Computed values

## spinel cadmium iron oxide in Fd-3m, neutral missing O atom, O-rich
r2SCAN+U results
E_f: 3.97 eV

## W2MoN3 in P1, neutral Mo vacancy, 36-atom cell, from the pure elements
r2SCAN+SOC results
remark: doubtful: it includes the strain energy of another functional's geometry
E_f: -2.32 eV

## Ca2 Pd1 Pt1 Sn4 in Amm2, neutral missing Pd atom, 32-atom simulation cell, with respect to the elemental phases
PET-OMAD-S (machine-learned potential) results
E_f: 1.87 eV

## Ga1 Mg1 Pt2 in I4/mmm, neutral missing Mg atom, 32-atom simulation cell, with respect to the elemental phases
PET-OMat-S (machine-learned potential) results
E_f: 1.59 eV

## Al2 O9 Sn1 Sr3 in P-3m1, neutral missing Al atom, 45-atom simulation cell, with respect to the elemental phases
MACE-MPA-0 (machine-learned potential) results
E_f: 11.73 eV

## Al5 In3 N6 P2 in P3m1, neutral Al-on-In antisite defect (site 2 of 3), 64-atom simulation cell, with respect to the elemental phases
DFT-PBEsol results
E_f: -2.76 eV

## Pb3 Se1 Sn3 Te5 in P2/m, neutral missing Pb atom (next to 2 Se and 4 Te), 24-atom simulation cell, with respect to the elemental phases
DFT-r2SCAN results
E_f: 1.23 eV

## ordered Mg0.5Hg0.5Se in P2_1/m, neutral missing Mg atom, 32-atom simulation cell, with respect to the elemental phases
DFT (LDA) results
E_f: 3.94 eV

## Cr3 Ga1 N1 in P-4m2, neutral missing Cr atom, Wyckoff 1a, (x, y, z) = (0, 0, 0), Cr-rich chemical potentials
DFT-r2SCAN results
E_f: 0.69 eV

## Au1 Co2 V2 in P4/mbm, neutral missing Au atom, 30-atom simulation cell, with respect to the elemental phases
r2SCAN+rVV10 results
remark: doubtful: it includes the strain energy of another functional's geometry
E_f: 2.21 eV

## La3 Sb4 Y1 in Cmmm, neutral O interstitial defect, 32-atom simulation cell, with respect to the elemental phases
WC results
remark: doubtful: it includes the strain energy of another functional's geometry
E_f: -2.89 eV

## BaTiSi3O9 in P-6c2, neutral O vacancy, site 12l at 0.1 0.42 0.11, O-rich
DFT-r2SCAN results
E_f: 5.88 eV